First-principles data

Crystal, Symmetry, Functional, Shortest Ti–neighbor distance in the first coordination shell [Å], Distance from Ti to its farthest first-shell neighbor [Å]
TiZrO4, C2/m, r²SCAN, 1.826, 2.164